Simulation summary

hexagonal Ga2Ca (#194) by BLYP → unit cell volume (Z = 2) 138.1 Å³
trigonal TiBaSe3 (#156) by PET-OMat-S (machine-learned potential) → volume of the unit cell (Z = 1) 138.8 Å³
tetragonal NbScSr2O6 (#123) by MACE-MPA-0+D3(BJ) (machine-learned potential) → conventional cell volume (10 atoms) 135.6 Å³, volume per atom 13.56 Å³
monoclinic Cu2SrO3 (#10) by MACE-MPA-0 (machine-learned potential) → unit-cell volume (6 atoms) 81.92 Å³
hexagonal GaRu3 (#194) by HSE06 hybrid DFT → volume of the conventional unit cell 108.0 Å³, number of formula units Z 2
GdCu3S3 (R-3) by GGA-PBE → cell volume (hexagonal axes) 756.0 Å³, number of formula units Z 6
tetragonal ordered ScTe0.5S0.5 (#123) by HSE12 → cell volume V 86.02 Å³, number of atoms in the cell 4, volume per atom 21.50 Å³
tetragonal Zn4Ag3Mn (#123) by GGA-PBEsol → unit cell volume 116.7 Å³, number of atoms in the cell 8
AlSiO3 (P-31m) by SevenNet-l3i5 (machine-learned potential) → cell volume 113.0 Å³, number of atoms in the cell 10
ScTiAl2O6 (P-3m1) by GGA-PBE → unit cell volume 103.6 Å³, number of atoms in the cell 10
triclinic TiCu2BaO3Se (#1) by r2SCAN meta-GGA → unit cell volume (8 atoms) 137.9 Å³
orthorhombic ZrSnSr2O6 (#38) by SevenNet-l3i5 (machine-learned potential) → volume of the conventional unit cell 287.6 Å³, number of formula units Z 2, volume per atom 14.38 Å³
orthorhombic Hg2Cd2SrBa (#44) by PET-OMAD-S (machine-learned potential) → volume of the conventional unit cell 329.6 Å³, number of atoms in the cell 12, volume per atom 27.46 Å³
rhombohedral MoHfCSi (#160) by GGA-PBEsol → volume of the conventional unit cell (hexagonal axes, Z = 3) 168.1 Å³, volume per atom 14.01 Å³
tetragonal Zr2Pt2O (#123) by DFT-LDA → volume of the unit cell (5 atoms) 76.27 Å³, volume per atom 15.25 Å³
cubic ordered Sc0.75In0.25N (#221) by PET-OMAD-S (machine-learned potential) → unit cell volume (8 atoms) 92.24 Å³
rhombohedral KYbC2O6 (#148) by r2SCAN meta-GGA → volume of the conventional unit cell (hexagonal axes) 411.9 Å³, number of atoms in the cell 30
tetragonal PdNaCsH2 (#107) by GGA-PBEsol → cell volume V (Z = 2) 215.8 Å³
tetragonal TiHfZn2N4 (#82) by r2SCAN meta-GGA → conventional cell volume (16 atoms) 202.7 Å³
CaMg4Zn (Pmma) by r2SCAN meta-GGA → unit-cell volume (Z = 2) 288.1 Å³
tetragonal PtMoTa2 (#123) by HSE06 hybrid DFT → volume of the unit cell 66.34 Å³, number of formula units Z 1
monoclinic Ni3RuTi4Si4 (#6) by r2SCAN meta-GGA → volume of the conventional unit cell (Z = 1) 160.1 Å³
tetragonal Ga2Mg4Nd (#136) by r2SCAN meta-GGA → unit cell volume 310.1 Å³, number of atoms in the cell 14
monoclinic NiHf4Ge4 (#12) by r2SCAN meta-GGA → volume of the unit cell (Z = 2) 307.6 Å³